DFT (PBE) run on ZrHf5C6 [No. 12] finished: unit-cell volume (Z = 2) = 303.1 Å³, volume per atom = 12.63 Å³
PET-OMat-S (machine-learned potential) run on D03-ordered triiron aluminide finished: unit-cell volume = 187.9 Å³, number of atoms in the cell = 16
DFT (PBEsol) run on Al5P3AsSb [R3m] finished: unit-cell volume (hexagonal axes) = 675.2 Å³, number of formula units Z = 3, volume per atom = 22.51 Å³
optB88-vdW run on HfSnS4 [No. 164] finished: unit-cell volume (6 atoms) = 136.7 Å³, volume per atom = 22.78 Å³
DFT-LDA run on c-Zr3N4 [I-43d] finished: unit-cell volume (Z = 4) = 295.9 Å³, volume per atom = 10.57 Å³
MACE-MPA-0 (machine-learned potential) run on Hf4Ti2SiGeO16 [No. 47] finished: unit-cell volume = 268.8 Å³, number of atoms in the cell = 24, volume per atom = 11.20 Å³
DFT (PBEsol) run on ZnGa2SiAs4 [No. 121] finished: unit-cell volume (16 atoms) = 351.4 Å³
PET-OMat-S (machine-learned potential) run on MgAl2CGe [No. 156] finished: unit-cell volume (5 atoms) = 78.33 Å³, volume per atom = 15.67 Å³
SevenNet-l3i5 (machine-learned potential) run on Sn3Ge5 [No. 215] finished: unit-cell volume (8 atoms) = 221.1 Å³
HSE06 hybrid DFT run on Sr2CaMgSn2 [Pmc21] finished: unit-cell volume = 388.8 Å³, number of formula units Z = 2, volume per atom = 32.40 Å³
r²SCANh run on CaUZr22O24N16 [Pm] finished: unit-cell volume (64 atoms) = 923.5 Å³
r2SCAN meta-GGA run on MgFeSiO4 [No. 74] finished: unit-cell volume (28 atoms) = 270.8 Å³, volume per atom = 9.670 Å³
r2SCAN meta-GGA run on 2H-silver gallate [No. 194] finished: unit-cell volume (Z = 2) = 96.23 Å³
MACE-MPA-0 (machine-learned potential) run on MnCo4Fe4 [No. 139] finished: unit-cell volume = 206.1 Å³, number of atoms in the cell = 18
r2SCAN meta-GGA run on LaCe2RhPd2Pb3 [No. 38] finished: unit-cell volume = 435.8 Å³, number of atoms in the cell = 18, volume per atom = 24.21 Å³
DFT (PBEsol) run on MoPdSi2 [No. 123] finished: unit-cell volume (Z = 1) = 54.92 Å³
DFT (PBEsol) run on Zn2SnSiO6 [R3] finished: unit-cell volume (hexagonal axes, 30 atoms) = 304.8 Å³
PBE+D3 run on alpha-antimony dioxide finished: unit-cell volume (24 atoms) = 316.6 Å³
BLYP run on SrCu4P3 [No. 123] finished: unit-cell volume (Z = 1) = 136.1 Å³
DFT (PBEsol) run on CTi2 [No. 164] finished: unit-cell volume (Z = 1) = 38.83 Å³
PET-OMAD-S+D3(BJ) (machine-learned potential) run on Zr5SSe9 [No. 156] finished: unit-cell volume = 335.2 Å³, number of formula units Z = 1
r²SCAN+rVV10 run on Sn2GeS3 [No. 62] finished: unit-cell volume = 561.8 Å³, number of formula units Z = 4
r2SCAN meta-GGA run on Li3Mn2SnP [No. 99] finished: unit-cell volume (7 atoms) = 118.3 Å³, volume per atom = 16.90 Å³
HSE06 hybrid DFT run on K2Zr(BO3)2 [No. 166] finished: unit-cell volume (hexagonal axes) = 431.0 Å³, number of atoms in the cell = 33
TPSS run on SnGe7 [No. 8] finished: unit-cell volume = 403.0 Å³, number of formula units Z = 2, volume per atom = 25.19 Å³
r2SCAN meta-GGA run on orthorhombic beryllium silicon nitride finished: unit-cell volume (16 atoms) = 133.4 Å³
r2SCAN meta-GGA run on Hf6AuAl2 [No. 189] finished: unit-cell volume (9 atoms) = 183.3 Å³, volume per atom = 20.37 Å³
vdW-DF-cx run on TlSbS2 (thallium antimony disulfide) [No. 166] finished: unit-cell volume (hexagonal axes) = 302.3 Å³, number of formula units Z = 3, volume per atom = 25.19 Å³
DFT (PBE) run on rocksalt baria finished: unit-cell volume = 173.0 Å³, number of formula units Z = 4
DFT (PBEsol) run on W4AlC [No. 97] finished: unit-cell volume = 159.6 Å³, number of formula units Z = 2, volume per atom = 13.30 Å³
r2SCAN meta-GGA run on Y5Pt2Bi [No. 38] finished: unit-cell volume = 448.6 Å³, number of atoms in the cell = 16, volume per atom = 28.04 Å³
MEAM (force field) run on 15R-carborundum finished: unit-cell volume (hexagonal axes, 30 atoms) = 310.6 Å³